DFT results

Crystal & Space group & System & Functional & Remark & Result \\
\hline
Al$_{3}$SnGd & I4mm & - & SevenNet-l3i5 (machine-learned potential) & without LO-TO splitting & maximum zone-center phonon frequency (no LO-TO splitting) 326 cm-1 \\
NiPt$_{2}$Ge & P4/mmm & - & r2SCAN & - & density of states at the Fermi energy including spin-orbit interaction 0.25 per eV per atom \\
Ag$_{2}$CaSrAs$_{2}$ & P$\bar{3}$m1 & at 300 K & r2SCAN & - & median mean free path of heat-carrying phonons 13 nm; median v$_{g}$ of heat-carrying phonons 2.1 km s⁻¹; median lifetime of the phonons responsible for heat conduction 5.7 ps \\
Mg3Al2N4 & C2/c & - & r2SCAN+rVV10 & - & magnetization M 0.00 μB/atom \\
YScMgAg & P4mm & - & r2SCAN & - & electric field gradient V$_{zz}$ at Mg 0.33 ×10²¹ V/m²; η$_{Q}$(Mg) 0.00; Mg NQCC (absolute value) 1.60 MHz; max. NQR freq. (Mg) 0.479 MHz; electric field gradient V$_{zz}$ at Ag -3.43 ×10²¹ V/m²; η$_{Q}$(Ag) 0.00 \\
In$_{2}$GdNaBr$_{6}$ & C2 & - & HSE06 & - & computed E$_{gap}$ 3.54 eV \\
TlOsBr6 & C2/c & - & r2SCAN+rVV10 & - & mean local plus induced spin moment per Os atom 3 Bohr magnetons \\
La2MgNiBi & P4/mmm & - & r2SCAN+rVV10 & - & unscreened intraband plasma energy 3.68 eV; smallest principal Drude plasma energy ħω_p 2.34 eV; lowest plasmon frequency 12.00 eV; total solar absorptance of an opaque surface 50 %; visible light transmittance of a 10 nm film 23 %; spectral width of the hyperbolic regime 0.00 eV \\